NbS (P-6m2) / PBEsol+DMFT / largest paramagnetic-state d-shell local moment at long times 0.109 μ_B / largest instantaneous d-shell magnetic moment 1.718 μ_B / quasiparticle mass enhancement 1.117
monoclinic CaAl₂Si₂O₈ (CAS2) (P2₁), hole carriers / r²SCAN + SOC (remark: The holes are so heavy that they may hop rather than move in bands, which the calculation assumes) / S (300 K, doping 1e+18 cm⁻³) 693 μV/K / S (300 K, doping 1e+19 cm⁻³) 495 μV/K / S (300 K, doping 1e+20 cm⁻³) 298 μV/K / S (300 K, doping 1e+21 cm⁻³) 111 μV/K
V2AlC MAX phase (P63/mmc), Mn substituting for V, 1 in 16 / HSE06 / density of states within about 0.4 eV of the Fermi energy 0.404 states/eV per atom
tetragonal Hf₃TiCN₃ (P4/mmm) / MACE-MPA-0 (machine-learned potential) / average volume per atom 11.4 Å³/atom
rhombohedral InGa₄NAs₄ (R3m) / r2SCAN / ΔH_f -0.34 eV/atom
cubic K₃ReH₆ (Fm-3m) / r2SCAN / ΔE to next VB (same spin) 0.67 eV
orthorhombic MgCr₂V₂S₈ (Imm2) / r2SCAN / average phonon frequency ⟨ω⟩ 242 cm⁻¹ / Debye temperature from the mean lattice vibrational frequency 464 K / largest phonon band gap 23 cm⁻¹ / zero-point energy 45.0 meV atom⁻¹ / isochoric specific heat capacity (298 K) 0.587 J/g·K
tetragonal CaSc₂Mg (P4mm) / r2SCAN / net spin moment 0.30 μB/atom
trigonal Cs₂FeCuH₆ (P-3m1) / r²SCAN + SOC / magnetocrystalline anisotropy constant 0.054 MJ/m³ / magnetocrystalline anisotropy (MCA) 0.053 meV per magnetic atom
tetragonal SnAuAgIn (I-4m2) / HSE06 / ΔH_f 0.01 eV/atom
Au(001) on Li2O(111) (antifluorite structure) / r²SCAN+rVV10 with HSE06 band edges / Schottky barrier Φ_n 5.12 eV
tetragonal ordered Mg₀.₅Cd₀.₅Se (P-4m2) / r²SCAN+rVV10 / E above hull 14 meV atom⁻¹ / E_coh per atom 3.22 eV/atom / crystal density 4.50 g/cc
BaIn2Ga2 (I4/mmm), +1.2% biaxial strain in the (110) plane / HSE06 / frequency of the lowest Γ-point optical mode (negative values denote imaginary frequencies) 26.02 cm⁻¹
cubic NbRhPb (F-43m) / PBEsol / average volume per atom 20.0 Å³/atom
Immm Sr2PdO3(001) on R3m BaTiO3(11-20) / r²SCAN+rVV10 / interface separation energy 0.755 J m⁻² / closest atomic contact across the interface 2.42 angstrom / interface dipole barrier -1.00 eV
tetragonal Y₄CoAg₃ (P4/mmm) / r2SCAN / unscreened Drude plasma frequency ħω_p 4.56 eV / smallest principal Drude plasma energy ħω_p 4.19 eV / lowest-energy plasmon 11.77 eV / −ε′/ε″ (633 nm) 0.16 / solar absorptance α_s (opaque) 43 % / T_vis of a 10 nm film 46 %
tetragonal Ba₂Ag₂NiO₂Se₂ (I4/mmm), (103) face, terminated by half a plane of OSe₂ over BaAg, from the bulk band edges / HSE06 / surface ionization potential (IP) 5.04 eV
diamond cubic silicon, vacancy-germanium pair (V_{Si}–Ge_{Si}) / HSE06 (remark: the host may rearrange around Ge_Si–v_Si(-2); the host may rearrange around v_Si(-2)) / binding energy of the complex (n-type limit, E_F = E_c, positive means attraction) 0.18 eV
Cu2Au5In (I4/mmm) / r2SCAN / crystal density 15.37 g/cc / E_compound − E_competing phases 49 meV atom⁻¹ / E_coh per atom 3.47 eV/atom / DOS at the Fermi level 0.28 per eV per atom
rhombohedral MnPdTe₆ (R-3) / r²SCAN+rVV10 / manganese 3d density of states at the Fermi energy per eV per manganese atom 0.51 / palladium 4d density of states at the Fermi energy per eV per palladium atom 0.24 / tellurium 5s density of states at the Fermi energy per eV per tellurium atom 0.021 / tellurium 5p density of states at the Fermi energy per eV per tellurium atom 0.44
N-niobium pentoxide, electron carriers / r²SCAN + SOC / S (900 K, doping 1e+18 cm⁻³) -594 μV/K / S (900 K, doping 1e+19 cm⁻³) -396 μV/K / S (900 K, doping 1e+20 cm⁻³) -203 μV/K / S (900 K, doping 1e+21 cm⁻³) -48 μV/K
rhombohedral Sr₂Mg₂As₂Se (R-3m) / r2SCAN / net spin moment 0.00 μB/atom
Y4ZrN5 (I4/m) / r2SCAN / stiffness coefficient c11 377 GPa / stiffness coefficient c12 93.6 GPa / stiffness coefficient c13 91.3 GPa / stiffness coefficient c33 374 GPa / stiffness coefficient c44 135 GPa / stiffness coefficient c66 140 GPa
CaZn2(AsO4)2 (P-1) / r2SCAN / E above hull 0.0 meV atom⁻¹ / E_coh per atom 4.44 eV/atom / crystal density 4.22 g/cc